Simulation summary

tetragonal Ca1 O6 Pb1 Sn2 in P4/mmm by DFT-r2SCAN => cell volume (Z = 1) 133.0 Å³
rhombohedral ordered Sc₀.₇₅Al₀.₂₅N in R3̄m by DFT-PBE => cell volume (hexagonal axes, 24 atoms) 258.5 Å³
Ir2PtNiSi4 in Pm by PET-OMAD-S (machine-learned potential) => cell volume 110.9 Å³, number of formula units Z 1, volume per atom 13.86 Å³
tetragonal Ge1 O4 Si1 in I4̄ by MACE-MPA-0 (machine-learned potential) => cell volume 195.3 Å³, number of formula units Z 2
orthorhombic Br1 F2 Sn1 Tl1 in Ima2 by r²SCAN+rVV10 => cell volume (20 atoms) 489.4 Å³
Hf3ZrO8 in Amm2 by DFT-PBE => cell volume 272.5 Å³, number of atoms in the cell 24, volume per atom 11.36 Å³
monoclinic Ga2 S1 Ti4 in C2/m by PET-OMat-S (machine-learned potential) => cell volume 227.8 Å³, number of atoms in the cell 14
cubic Ni1 Sn1 in P2₁3 by AM05 => cell volume 126.3 Å³, number of formula units Z 4
Tl4CdTe3 in Ibam by r²SCAN+rVV10 => cell volume (Z = 4) 1002 Å³
monoclinic Ga2 Ge1 Mn3 Pd2 Rh4 in P2₁/m by DFT-r2SCAN => cell volume (Z = 2) 336.5 Å³
orthorhombic Si1 Ti1 in Cmmm by DFT-PBE => cell volume (Z = 2) 58.54 Å³
orthorhombic Ag1 H8 In1 Na4 in Cmmm by PET-OMAD-S (machine-learned potential) => cell volume (28 atoms) 401.8 Å³